DFT results

r²SCAN+U predicts that yttrium cobalt palladium oxide (Y2CoPdO6) (P2_1/c, monoclinic) has a calculated minimum direct band gap of 1.74 eV.

r²SCAN+SOC predicts that dicadmium stannate (Cd2SnO4) (Pbam, orthorhombic) (+1.2% biaxial strain in the (100) plane) has a calculated smallest direct gap of 1.108 eV.

DFT-r2SCAN gives calcium zinc fluoride (CaZnF4) (Cmc2_1, orthorhombic) an electric field gradient (EFG) V_zz at calcium nuclei of 4.02 ×10²¹ V/m², an EFG asymmetry (Ca) of 0.02, an absolute value of the nuclear quadrupole coupling constant of calcium of 3.97 MHz, a highest Ca NQR frequency of 0.851 MHz, an electric field gradient (EFG) V_zz at zinc nuclei of 1.97 ×10²¹ V/m² and an EFG asymmetry (Zn) of 0.23.

DFT-r2SCAN gives tantalum chromium carbide (Ta2Cr2C3) (R-3m, rhombohedral) a crystallographic density D_x of 10.63 g/cc, an energy relative to competing phases of 29 meV atom⁻¹, a cohesive energy of 6.90 eV atom⁻¹ and a DOS(E_F) of 0.24 per eV per atom.

r²SCAN+U+rVV10 gives FeIBr (P-1, triclinic) an average volume per atom of 33.2 A^3/atom.

DFT-r2SCAN gives silver magnesium tin sulfide (Ag2MgSnS4) (P-42m, tetragonal) an electronic dielectric constant of 5.96, an ε_ionic of 2.50, a refraction index of 2.44, an optical anisotropy Δn of 0.132, a reflectivity below the band gap of 0.176 and an electronic polarizability of 28.4 Å³ per formula unit.

DFT-r2SCAN gives Hf3Zr5O4 (Imm2) an average volume per atom of 15.8 A^3/atom.

r²SCAN+rVV10 gives Ga2S2Te (I4_1md, tetragonal) a calculated E_gap of 2.42 eV.

r²SCAN+D3(BJ) predicts that indium aluminum selenide (InAl2Se3) (C2/m, monoclinic) has a Γ-point frequency of the computational cell's topmost phonon branch of 446.0 cm-1.

MACE-MPA-0 (machine-learned potential) predicts that Sc2CrMnCSi2 (Cm) (Cm order with 33% unlike pairs) has a formation energy per atom of -0.62 eV atom⁻¹.

DFT-r2SCAN gives intermetallic Ca2Ag5 (Ibam, orthorhombic) a total magnetic moment per atom of 0.00 μB per atom.

r²SCAN+U gives Pu7GeBr12 (R-3) a Fermi-level DOS projected onto Pu 6d orbitals (per eV per Pu atom) of 0.17, a Fermi-level DOS projected onto Pu 5f orbitals (per eV per Pu atom) of 1.69, a Fermi-level DOS projected onto Ge 4s orbitals (per eV per Ge atom) of 0.002, a Fermi-level DOS projected onto Ge 4p orbitals (per eV per Ge atom) of 0.11 and a Fermi-level DOS projected onto Br 4p orbitals (per eV per Br atom) of 0.026.

DFT-r2SCAN predicts that intermetallic Sc6AuGa3 (P2_1/m, monoclinic) has a Sc–Au nearest-neighbor distance of 2.66 Å, a Sc–Ga nearest-neighbor distance of 2.69 Å and a nearest-neighbour Sc–Sc distance of 2.97 Å.

DFT-r2SCAN gives intermetallic Y2PtAgGa4 (Amm2, orthorhombic) a C44 of 48.1 GPa, a C55 of 65.4 GPa and a C66 of 83.0 GPa.

r²SCAN+D3(BJ) gives cesium rubidium calcium antimonide (CsRbCa2Sb2) (P4mm, tetragonal) (on the lattice of CsRbCa2Bi2) a hole effective mass m_h* harmonically averaged over directions of 2.558 m0.

DFT-HSE06 predicts that zirconium phosphide (ZrP5) (P2_1/m, monoclinic) has a calculated E_gap of 0.00 eV.